stannite Cu<sub>2</sub>MnGeSe<sub>4</sub> by DFT-r2SCAN (remark: other calculations of this phase find no net moment) -> net magnetic moment 5.00 μB per formula unit
Co4NiCu3 (R-3m) by DFT-r2SCAN (remark: another spin order may be lower) -> net magnetic moment 7.65 μB per formula unit
MnTe2O6 (P21/c) by DFT-r2SCAN (remark: other calculations of this phase find no net moment) -> net magnetic moment 3.00 μB per formula unit
Li2 Te3 Ti1 (C2/m) by DFT-r2SCAN -> net magnetic moment 0.00 μB per formula unit
Cs1 S6 Sc4 (C2/m) by DFT-r2SCAN -> net magnetic moment 0.00 μB per formula unit
Cs1 Eu1 O7 Ta2 (P4/mmm) by DFT-r2SCAN -> net magnetic moment 6.00 μB per formula unit
B2 Mn3 O12 Sr3 (P-62m) by PBE+U (remark: another spin order may be lower) -> net magnetic moment 9.0 μB per formula unit
bismuth iron oxide (BiFeO<sub>3</sub>) (P4mm) by B3PW91 -> net magnetic moment 0.00 μB per formula unit
CdP2 (Pna21) by r2SCAN+rVV10 -> net magnetic moment 0.00 μB per formula unit
Bi6 Ca4 Rh7 (Im-3m) by DFT-r2SCAN -> net magnetic moment 0.00 μB per formula unit
Fe3 Ga1 Mn3 P1 (P-4m2) by DFT-PBEsol (remark: another spin order may be lower) -> net magnetic moment 11.56 μB per formula unit
Be2 Rh1 Zn1 (Fm-3m) by DFT-r2SCAN -> net magnetic moment 0.00 μB per formula unit
Bi2 Rh1 Sr1 (P4/nmm) by r2SCAN+rVV10 -> net magnetic moment 0.39 μB per formula unit
Ag2BiCuTe4 (I-42m) by r2SCAN+rVV10 -> net magnetic moment 0.00 μB per formula unit
Fe2 O5 Sb1 (I4<sub>1</sub>/amd) by DFT-PBE -> net magnetic moment 0.00 μB per formula unit
Li4 O6 Te1 Zn1 (C2) by DFT-HSE06 -> net magnetic moment 0.00 μB per formula unit
O14 Sb2 Sr3 V3 (P-1) by DFT-r2SCAN (remark: the magnetic order is undecided) -> net magnetic moment 1.00 μB per formula unit
Cu2 Ga1 Se3 (Cc) by r2SCAN+rVV10 -> net magnetic moment 0.00 μB per formula unit
CsCl-type ZrCu by DFT-r2SCAN -> net magnetic moment 0.8 μB per formula unit
defect chalcopyrite manganese selenogallate by r2SCAN+rVV10 -> net magnetic moment 0.00 μB per formula unit
ZnSnO2 (C2/m) by DFT-r2SCAN -> net magnetic moment 0.00 μB per formula unit
CdSbS2Br (C2/m) by DFT-PBE -> net magnetic moment 0.00 μB per formula unit
Co6 Ge2 Si1 (P-62m) by PBEsol+SOC (remark: another spin order may be lower) -> net magnetic moment 4.84 μB per formula unit
TiSb2O5 (C2/c) by r2SCAN+rVV10 -> net magnetic moment 0.00 μB per formula unit